- NaCl-type KF: DFT (LDA) conventional cell volume (8 atoms) 137.5 Å³
- WO3 [P6mm]: DFT-HSE06 conventional cell volume (24 atoms) 341.0 Å³
- ScSbO4 [P2/c]: r2SCAN+rVV10 conventional cell volume 138.8 Å³, number of atoms in the cell 12
- orthorhombic Ba6SrYb2Al6O18 [Pnnm, no. 58]: DFT-r2SCAN conventional cell volume 1053 Å³, number of atoms in the cell 66
- orthorhombic InAl2P3 [Cmc21, no. 36]: GFN1-xTB (tight binding) conventional cell volume (Z = 4) 550.9 Å³, volume per atom 22.95 Å³
- orthorhombic MnFe4 [Fmmm, no. 69]: DFT-r2SCAN conventional cell volume 241.2 Å³, number of formula units Z 4
- cubic Pb2FeI6 [Fm-3m, no. 225]: DFT-PBE conventional cell volume (Z = 4) 1265 Å³
- USbN [P4/nmm]: DFT-r2SCAN conventional cell volume 128.6 Å³, number of formula units Z 2
- Ba8ZnGe2 [C2/m]: DFT-r2SCAN conventional cell volume 949.5 Å³, number of formula units Z 2
- trigonal PbSi2CGe2 [P3m1, no. 156]: DFT-HSE06 conventional cell volume (6 atoms) 121.5 Å³, volume per atom 20.26 Å³
- rock-salt MgO: PET-MAD-S 1.6 (machine-learned potential) conventional cell volume 74.23 Å³, number of atoms in the cell 8
- rhombohedral VS2 [R3m, no. 160]: r2SCAN+D3(BJ) conventional cell volume (hexagonal axes) 156.3 Å³, number of atoms in the cell 9, volume per atom 17.36 Å³
- tetragonal Cs2TaOBrCl4 [I4mm, no. 107]: DFT (LDA) conventional cell volume (18 atoms) 485.9 Å³
- SrPb2Te3 [P-3m1]: optB88-vdW conventional cell volume (6 atoms) 219.0 Å³
- orthorhombic BaCu2Ga2Al [Cmcm, no. 63]: DFT-r2SCAN conventional cell volume 448.8 Å³, number of formula units Z 4
- MgS [P63mc]: PBEsol+D3 conventional cell volume (12 atoms) 270.5 Å³
- tetragonal Os6Al2C [P4/mmm, no. 123]: MACE-MPA-0 (machine-learned potential) conventional cell volume 122.8 Å³, number of atoms in the cell 9
- tetragonal In2Au4PBi [I4/mmm, no. 139]: DFT-HSE06 (remark: doubtful: it relaxed to a cell whose proportions differ from the given one's by over 8%) conventional cell volume (Z = 2) 355.2 Å³
- tetragonal Ta4W5 [I4/mmm, no. 139]: EAM (force field) conventional cell volume (18 atoms) 300.1 Å³, volume per atom 16.67 Å³
- Cd6TeS3Se2 [Cm]: DFT-r2SCAN conventional cell volume 672.6 Å³, number of formula units Z 2
- orthorhombic ScAuZn [Cmcm, no. 63]: PET-OMat-S (machine-learned potential) conventional cell volume 221.8 Å³, number of formula units Z 4
- HgRuF5 [C2/c]: r2SCAN+rVV10 conventional cell volume 373.0 Å³, number of atoms in the cell 28, volume per atom 13.32 Å³
- Lu4C2TeSe [R3m]: PET-OMAD-S (machine-learned potential) conventional cell volume (hexagonal axes) 1153 Å³, number of formula units Z 6, volume per atom 24.02 Å³
- cubic Co5NiSe8 [F-43m, no. 216]: DFT-r2SCAN conventional cell volume (56 atoms) 942.4 Å³
- Cu(NO3)2 [P21/c]: DFT-r2SCAN conventional cell volume (18 atoms) 262.6 Å³
- Cs2PtF6 [Fm-3m]: r2SCAN+SOC conventional cell volume (Z = 4) 738.1 Å³, volume per atom 20.50 Å³
- tetragonal SnS [P4/nmm, no. 129]: rev-vdW-DF2 conventional cell volume (Z = 2) 101.2 Å³
- hexagonal GeSiO4 [P63, no. 173]: WC conventional cell volume 201.4 Å³, number of formula units Z 2, volume per atom 16.79 Å³
- tetragonal TiV2Ag4 [I4mm, no. 107]: DFT-PBEsol conventional cell volume (14 atoms) 220.5 Å³
- orthorhombic CsPbClI2 [Pmmm, no. 47]: PET-OMAD-S (machine-learned potential) conventional cell volume 210.3 Å³, number of formula units Z 1
- orthorhombic Mn16O31F [Fmm2, no. 42]: r2SCAN+U conventional cell volume 1797 Å³, number of atoms in the cell 192, volume per atom 9.360 Å³
- hexagonal PuSb [P63/mmc, no. 194]: DFT-r2SCAN conventional cell volume (4 atoms) 127.9 Å³, volume per atom 31.98 Å³